DFT results

calcite-type CCoO3 was studied in r²SCAN+U, where its bulk-to-shear modulus ratio equals 2.18, its speed of longitudinal sound waves equals 7.15 km/s, its sound velocity v_T (shear mode) equals 3.82 km/s, its average sound velocity equals 4.27 km/s, its θ_D equals 602 K and its lower limit of lattice thermal conductivity equals 1.9 W/m·K. Within r2SCAN, BaYAuSi3 in Fmmm is found to have a L* of 75, a CIELAB a* of -4, a yellowness (b*) of 2 and a C*_ab of 4. Within r2SCAN, O20Sn7Ti3 in Cmmm (at 300 kelvin) is found to have a lattice thermal conductivity of 16 W/m·K, an isotope-pure lattice thermal conductivity (LTC) of 17 W/m·K, a lattice thermal conductivity at a grain size of 100 nm of 9.3 W/m·K, a lattice thermal diffusivity α_L of 6.1 mm²/s, a C_V/V of 2.66 MJ/(m³ K) and a heat-capacity-weighted anharmonic linewidth (% of frequency) of 1.5. La4N2Te3 in Pnma (at 300 K) was studied in r²SCAN+rVV10, where its lattice thermal conductivity equals 1.4 W/m·K, its isotope-pure lattice thermal conductivity (LTC) equals 1.5 W/m·K, its lattice thermal conductivity at a grain size of 100 nm equals 1.1 W/m·K, its lattice thermal diffusivity α_L equals 1.1 mm²/s, its C_V/V equals 1.34 MJ/(m³ K) and its heat-capacity-weighted anharmonic linewidth (% of frequency) equals 1.7. Within r²SCAN with HSE06 band edges, a substitutional chlorine impurity at the oxygen site (Cl_O) in FNaO4PY in C2/m (4i position, fractional coordinates 0.24, 0, 0.99) is found to have a (-1/+1) CTL above the VBM of 4.84 eV and a (-1/+1) CTL below the CBM of 2.67 eV. AgMnO6Pu in P-31c was studied in r2SCAN, where its distance to the convex hull equals 96 meV/atom, its cohesive energy (E_coh) equals 4.74 eV atom⁻¹, its density ρ equals 7.28 g/cm³ and its formation energy E_f calculated with spin–orbit coupling (SOC) equals -1.876 eV atom⁻¹. GeI4V in C2/m was studied in r²SCAN+U+rVV10, where its normalized first moment of the occupied I 5p projected density of states about the VBM equals -2.75 eV. Within r²SCAN+SOC, electron carriers in GaPt2SbTi2 in I-42d (remark: The undoped crystal's own electrons and holes change the coefficient by 10 μV/K or more up to 10¹⁹ per cm³ at 900 K, and the second set's often at heavier doping and lower temperature too. Those values hang on the gap, and on giving electrons and holes the same relaxation time. HSE06 gives these bands a gap of 1.34 eV) is found to have an absolute Seebeck coefficient S(T = 900 K) at doping level N = 1e+18 cm⁻³ of -166 μV K⁻¹, an absolute Seebeck coefficient S(T = 900 K) at doping level N = 1e+19 cm⁻³ of -457 μV K⁻¹, an absolute Seebeck coefficient S(T = 900 K) at doping level N = 1e+20 cm⁻³ of -345 μV K⁻¹ and an absolute Seebeck coefficient S(T = 900 K) at doping level N = 1e+21 cm⁻³ of -170 μV K⁻¹. wurtzite MgTe (-0.75% (0001) biaxial strain) was studied in r2SCAN, where its lowest zone-center optical phonon frequency (negative if imaginary) equals 41.04 cm^-1, its isotropic average of the lattice thermal conductivity tensor at room temperature equals 15.21 W/m·K, its κ_ph(300 K) perpendicular to the c axis equals 14.24 W/m·K, its c-axis component of the lattice thermal conductivity tensor at room temperature equals 17.14 W/m·K and its κ_l,avg (300 K, no isotope scattering) equals 15.99 W/m·K. C22H28Cd2Cl2N4O6 in P-1 was studied in r²SCAN+rVV10, where its elastic constant C11 equals 16.2 GPa, its elastic constant C12 equals 5.2 GPa, its elastic constant C13 equals 8.8 GPa, its elastic constant C22 equals 25.4 GPa, its elastic constant C23 equals 9.6 GPa and its elastic constant C33 equals 28.6 GPa. α-Ga2O3 (0001) covered by CuAl2 was studied in r2SCAN, where its interfacial energy γ equals -5.25 J/m². Ag5Al6Ga in C2/m was studied in r2SCAN, where its incompressibility equals 96 GPa. (NO)(IF5)(NO3) in P-1 was studied in r²SCAN+rVV10, where its elastic constant C44 equals 12.9 GPa, its elastic constant C55 equals 8.6 GPa, its elastic constant C66 equals 6.5 GPa, its elastic constant C14 equals 1.7 GPa, its elastic constant C15 equals -0.7 GPa and its elastic constant C16 equals 0.6 GPa. S2Sc3Te in P-3m1 (P = 3 GPa) was studied in rev-vdW-DF2, where its V/N equals 21.1 A^3/atom. Ir2Mg2Nb in Cmmm was studied in r2SCAN, where its nearest-neighbour Mg–Ir distance equals 2.72 Å and its nearest-neighbour Nb–Ir distance equals 2.73 Å. Within r2SCAN, Ga2Ni3Y in P-62m is found to have a volume-normalized absorption cross section of a small nanosphere in water (400–700 nm) of 20 μm²/μm³ and a volume-normalized absorption cross section of a small nanosphere in water (700–1350 nm) of 6.2 μm²/μm³. Al3Au2CuZr3 in P-62m was studied in r2SCAN, where its bare Drude plasma energy equals 1.88 eV, its minimum Drude plasma frequency over polarization directions equals 1.76 eV, its lowest volume plasmon energy E_p equals 15.25 eV, its solar absorptance at zero transmittance equals 43 %, its luminous transmittance of a 10 nm thick film equals 20 % and its energy width ΔE of the hyperbolic window equals 0.00 eV. Within HSE06+SOC, holes in AgIn2PSe2 in I-4m2 is found to have a (S²σ/τ)_max at room temperature subject to abs(S) ≥ 100 μV/K of 9.2 ×10¹⁰ W/(m K² s). Within r²SCAN+rVV10, MgSe4Tm2 spinel (remark: without LO-TO splitting) is found to have a highest Γ-point phonon frequency of 265 cm^-1. Within PET-OMat-S (machine-learned potential), AsHKNa in P3m1 is found to have a V/N of 25.6 A^3/atom. Within v2-sregTM, Rh8CoNi in P2/m is found to have a net spin moment of 0.31 μB/atom. Ga4PN2Sb in P-4m2 was studied in HSE06, where its computed energy band gap equals 0.00 eV. Within r2SCAN, Sr2GeO4 in Fddd (at 600 K) is found to have an upper cut-off frequency enclosing 50% of the integrated spectral thermal conductivity κ(ω) for 100 nm grains of 64 cm^-1 and an upper cut-off frequency enclosing 90% of the integrated spectral thermal conductivity κ(ω) for 100 nm grains of 150 cm^-1. Within LDA, CdMgS8Sc4 in F-43m is found to have a V/N of 20.9 A^3/atom. Within r2SCAN, Cu5MnZn6 in Immm is found to have an electronic DOS at the Fermi energy of 0.29 per eV per atom. Fe7Zn in P4/mmm was studied in r2SCAN, where its incompressibility equals 160 GPa. BrGaHg in P3m1 was studied in HSE12, where its computed energy band gap equals 0.77 eV. RuSnZr in P-62m was studied in r2SCAN, where its nearest-neighbour Ru–Sn distance equals 2.72 Å and its nearest-neighbour Zr–Ru distance equals 2.89 Å. Within HISS+SOC, Cd3MgS2Te2 in R3m is found to have a V/N of 29.2 A^3/atom. Mo2O7Si2 in C2/m was studied in r²SCAN+U, where its computed smallest valence-to-conduction band separation at the same k-point equals 4.12 eV. Cu4Hg2SnPbSe8 in Imm2 was studied in v2-sregTM, where its computed energy band gap equals 0.00 eV. Within r²SCAN+rVV10, C10H10Cl2CuN2 in P21/c is found to have a mean N Bader volume of 12.1 Å3, a mean H Bader volume of 6.1 Å3, a mean Cu Bader volume of 10.7 Å3, a mean C Bader volume of 11.0 Å3 and a mean Cl Bader volume of 29.6 Å3.